| crystal | space group | case | theory | zero phonon line (hole capture at charge -2) [eV] | relaxation energy (hole capture at charge -2) [eV] | mean phonon energy (hole capture at charge -2) [meV] | lower bound on the Huang Rhys factor (hole capture at charge -2) | classical barrier to nonradiative capture (hole capture at charge -2) [eV] | emission peak if radiative (hole capture at charge -2) [eV] |
|---|---|---|---|---|---|---|---|---|---|
| orthorhombic Ti2Ba3O7 | Fmm2, orthorhombic | oxygen self-interstitial (O_i) | r²SCAN with HSE06 band edges | 2.03 | 0.81 | 42 | 19.2 | 0.46 | 1.22 |